tetragonal LaOF, substitutional sulfur on the fluorine site (S_F), under the most favorable growth conditions for the defect by r2SCAN with HSE06 band edges -> defect formation energy at mid-gap 1.14 eV
Mg3ScPt12 [P4/mmm], neutral Pt vacancy (site 3 of 5), 32-atom cell by PBEsol -> N(E) within ~0.4 eV of E_F 0.754 states/eV per atom
Ta2Mo [P-3m1, No. 164] by BEEF-vdW -> formation energy -0.10 eV/atom
KBaCuH4 [P21/m, No. 11] by r2SCAN -> V/N 18.4 Å³ per atom
Fm-3m TiN(100) on Ia-3 Dy2O3(110) by r2SCAN+rVV10 -> shortest interatomic distance across the interface 2.11 angstrom, interface dipole 1.07 eV
Y8CoAg2 [Cm, No. 8] by r2SCAN -> Y–Co nearest-neighbor distance 2.51 angstrom, Y–Ag nearest-neighbor distance 2.95 angstrom
interface of Ga0.75In0.25As with GaSb0.5As0.5 grown on GaSb0.5As0.5(001) by HSE06+SOC -> conduction-band edge of GaSb0.5As0.5 above that of Ga0.75In0.25As 0.406 eV, valence-band edge of Ga0.75In0.25As above that of GaSb0.5As0.5 -0.273 eV, theoretical E_g(Ga0.75In0.25As) 0.620 eV, theoretical E_g(GaSb0.5As0.5) 0.754 eV
Ag2CdGeO4 [I-4] by r2SCAN -> energy width of the hyperbolic regime 0.00 eV, C* (CIE L*C*h) 1, lightness L* 48, red–green coordinate a* 0.00, CIELAB b* -1, flat-surface solar absorptance 83 %
zinc-blende CdTe [F-43m, No. 216], substitutional chlorine on the tellurium site complexed with a tellurium vacancy (Cl_Te–V_Te) by HSE06 (remark: the host may rearrange around Cl_Te–v_Te(-1); shallow levels aren't counted) -> q_min (most negative stable charge) -1 e
LaAlSi [P-6m2] by r2SCAN -> EFG V_zz (La) 4.79 ×10²¹ V/m², asymmetry parameter of the electric field gradient at La 0.00, La quadrupolar coupling magnitude 23.9 MHz, highest-frequency La NQR line 5.11 MHz, EFG V_zz (Al) -0.34 ×10²¹ V/m², asymmetry parameter of the electric field gradient at Al 0.00
AcMnGeO5 [C2/c, No. 15] by r2SCAN+U -> hole effective mass at 16° from [10−1] 2.5 mₑ, b-axis hole mass m_h,b 6.1 mₑ, hole effective mass at 16° from [101] 6.5 mₑ
TiPd14Cu [P4/mmm, No. 123] by r2SCAN -> V/N 14.7 Å³ per atom